Computed values

Q: What does r²SCAN give for Sr8MgZn2 [No. 12] (remark: elastically unstable)?
A: The elastic stiffness C46 is 2.8 GPa.